Calculated properties

Q: What does SevenNet-l3i5 (machine-learned potential) give for Nb3Cu5 in P4/mmm, No. 123 (remark: doubtful: it relaxed to a cell whose proportions differ from the given one's by over 8%)?
A: The volume of the conventional unit cell is 115.2 Å³ and the number of formula units Z is 1.

Q: What does DFT (r2SCAN) give for Ga2Al5As5P2 in R3m, No. 160?
A: The volume of the unit cell (hexagonal axes, 42 atoms) is 929.5 Å³.

Task: estimate the r2SCAN+U result for V2SiO4 in Pnma.
Answer: cell volume 309.7 Å³, number of atoms in the cell 28 and volume per atom 11.06 Å³

Task: estimate the MACE-MPA-0 (machine-learned potential) result for NbPd in Pmma.
Answer: unit cell volume (Z = 2) 65.24 Å³ and volume per atom 16.31 Å³

Q: What does DFT (r2SCAN) give for Y6Sc2Al in P4_2/mnm, No. 136?
A: The unit cell volume is 530.6 Å³ and the number of formula units Z is 2.

Q: What does PET-OMat-S (machine-learned potential) give for W2CrReO12 in Imm2?
A: The volume of the conventional unit cell (Z = 2) is 446.3 Å³.

Task: estimate the DFT (r2SCAN) result for SrGdF5 in C2/c, No. 15.
Answer: conventional cell volume (Z = 4) 391.4 Å³

Q: What does DFT (PBE) give for Ga2AlP2Sb in P3m1, No. 156?
A: The unit cell volume is 143.1 Å³ and the number of formula units Z is 1.

Q: What does r2SCAN+rVV10 give for BaAu2InS4 in I222?
A: The volume of the unit cell is 385.4 Å³ and the number of formula units Z is 2.

Q: What does SevenNet-l3i5+D3(BJ) (machine-learned potential) give for LiCa3MgB3N6 in R-3m, No. 166?
A: The unit-cell volume (hexagonal axes, Z = 3) is 487.7 Å³.

Task: estimate the DFT (PBEsol) result for Cs2ZrBr5Cl in Cm.
Answer: unit cell volume (18 atoms) 612.2 Å³

Q: What does DFT (r2SCAN) give for Ti2Ru6C in Fm-3m, No. 225?
A: The unit-cell volume is 477.8 Å³ and the number of atoms in the cell is 36.

Q: What does DFT (PBEsol) give for Zn4Si in Im-3m?
A: The unit cell volume (Z = 2) is 174.4 Å³.

Q: What does DFT (PBEsol) give for ZrTaIr2 in P4/mmm, No. 123?
A: The unit cell volume is 65.81 Å³ and the number of atoms in the cell is 4.

Task: estimate the DFT (PBEsol) result for ordered Hg0.25Zn0.25Cd0.5S0.25Se0.75 in Cm, No. 8.
Answer: unit cell volume (16 atoms) 413.4 Å³

Task: estimate the DFT (r2SCAN) result for LaCoO3 in R-3c.
Answer: unit cell volume (hexagonal axes, 30 atoms) 330.3 Å³

Q: What does PET-OMat-S (machine-learned potential) give for LiCd2GaSe4 in I-4?
A: The unit cell volume (Z = 2) is 427.4 Å³.

Task: estimate the DFT (PBEsol) result for SnGeO4 in Cmmm, No. 65.
Answer: volume of the conventional unit cell 129.3 Å³ and number of formula units Z 2

Task: estimate the DFT (PBEsol) result for rock-salt tin(II) telluride.
Answer: volume of the conventional unit cell (8 atoms) 249.1 Å³ and volume per atom 31.13 Å³

Q: What does r2SCAN+rVV10 give for La5Te5S2 in C2/m?
A: The conventional cell volume is 797.0 Å³ and the number of atoms in the cell is 24.

Q: What does DFT (PBEsol) give for CsHF2 (cesium hydrogen difluoride) in R-3m, No. 166?
A: The cell volume V (hexagonal axes) is 275.3 Å³ and the number of formula units Z is 3.

Task: estimate the r2SCAN-L result for cubic AuCaBi.
Answer: unit cell volume (Z = 4) 334.2 Å³

Task: estimate the DFT (PBEsol) result for Cd3HgSTe3 in Pm.
Answer: volume of the unit cell 253.5 Å³ and number of atoms in the cell 8

Task: estimate the vdW-DF-C09 result for LiLaBr4 in R-3m, No. 166.
Answer: unit cell volume (hexagonal axes, 18 atoms) 485.8 Å³